DFT results

formula	symmetry	theory	result
AgCu<sub>3</sub>Ba<sub>2</sub>Sb<sub>4</sub>	No. 115	r2SCAN+rVV10	ΔE<sub>hull</sub> 12 meV/atom; cohesive energy per atom 3.68 eV per atom; DOS at the Fermi level 0.33 per eV per atom; γ<sub>band</sub> 7.8 mJ/(mol K²); crystal density 7.31 g/cm³; formation energy E<sub>f</sub> calculated with spin–orbit coupling (SOC) -0.561 eV per atom
ScBaSi	No. 129	r2SCAN	ΔE<sub>hull</sub> 46 meV/atom; cohesive energy per atom 4.14 eV per atom; DOS at the Fermi level 0.44 per eV per atom; γ<sub>band</sub> 3.09 mJ/(mol K²); crystal density 3.97 g/cm³
InSb<sub>2</sub>Se	No. 11	r2SCAN+rVV10	ΔE<sub>hull</sub> 71 meV/atom; cohesive energy per atom 2.99 eV per atom; DOS at the Fermi level 0.22 per eV per atom; γ<sub>band</sub> 2.08 mJ/(mol K²); crystal density 6.36 g/cm³; formation energy E<sub>f</sub> calculated with spin–orbit coupling (SOC) -0.255 eV per atom
PtY<sub>4</sub>S<sub>2</sub>	No. 63	r2SCAN	ΔE<sub>hull</sub> 13 meV/atom; cohesive energy per atom 5.73 eV per atom; DOS at the Fermi level 0.47 per eV per atom; γ<sub>band</sub> 7.70 mJ/(mol K²); crystal density 6.12 g/cm³; formation energy E<sub>f</sub> calculated with spin–orbit coupling (SOC) -1.716 eV per atom
RhRu<sub>3</sub>Y<sub>2</sub>Si<sub>4</sub>	No. 115	r2SCAN	ΔE<sub>hull</sub> 0.0 meV/atom; cohesive energy per atom 6.16 eV per atom; DOS at the Fermi level 0.38 per eV per atom; γ<sub>band</sub> 9.0 mJ/(mol K²); crystal density 7.02 g/cm³
AuNbTi<sub>2</sub>C	No. 123	r2SCAN	ΔE<sub>hull</sub> 75 meV/atom; cohesive energy per atom 5.93 eV per atom; DOS at the Fermi level 0.77 per eV per atom; γ<sub>band</sub> 9.05 mJ/(mol K²); crystal density 8.85 g/cm³; formation energy E<sub>f</sub> calculated with spin–orbit coupling (SOC) -0.579 eV per atom
Au<sub>2</sub>Ag<sub>2</sub>La	No. 139	r2SCAN	ΔE<sub>hull</sub> 47 meV/atom; cohesive energy per atom 3.79 eV per atom; DOS at the Fermi level 0.39 per eV per atom; γ<sub>band</sub> 4.60 mJ/(mol K²); crystal density 11.23 g/cm³; formation energy E<sub>f</sub> calculated with spin–orbit coupling (SOC) -0.493 eV per atom
Bi<sub>3</sub>Y<sub>6</sub>SbSe<sub>2</sub>	No. 12	r2SCAN+rVV10	ΔE<sub>hull</sub> 15 meV/atom; cohesive energy per atom 4.97 eV per atom; DOS at the Fermi level 0.31 per eV per atom; γ<sub>band</sub> 8.9 mJ/(mol K²); crystal density 7.03 g/cm³; formation energy E<sub>f</sub> calculated with spin–orbit coupling (SOC) -1.463 eV per atom
Bi<sub>3</sub>Ca<sub>2</sub>	No. 71	r2SCAN+rVV10	ΔE<sub>hull</sub> 25 meV/atom; cohesive energy per atom 3.15 eV per atom; DOS at the Fermi level 0.48 per eV per atom; γ<sub>band</sub> 5.65 mJ/(mol K²); crystal density 7.38 g/cm³; formation energy E<sub>f</sub> calculated with spin–orbit coupling (SOC) -0.722 eV per atom
Zn<sub>4</sub>Pd<sub>5</sub>Mo	No. 123	r2SCAN	ΔE<sub>hull</sub> 48 meV/atom; cohesive energy per atom 3.66 eV per atom; DOS at the Fermi level 0.30 per eV per atom; γ<sub>band</sub> 7.2 mJ/(mol K²); crystal density 10.47 g/cm³
V<sub>2</sub>Ta<sub>4</sub>C<sub>3</sub>S<sub>3</sub>	No. 15	r2SCAN	ΔE<sub>hull</sub> 147 meV/atom; cohesive energy per atom 6.93 eV per atom; DOS at the Fermi level 0.37 per eV per atom; γ<sub>band</sub> 10.6 mJ/(mol K²); crystal density 10.16 g/cm³; formation energy E<sub>f</sub> calculated with spin–orbit coupling (SOC) -0.847 eV per atom
CuLaCaSi<sub>3</sub>	No. 69	r2SCAN	ΔE<sub>hull</sub> 27 meV/atom; cohesive energy per atom 4.65 eV per atom; DOS at the Fermi level 0.42 per eV per atom; γ<sub>band</sub> 6.00 mJ/(mol K²); crystal density 4.32 g/cm³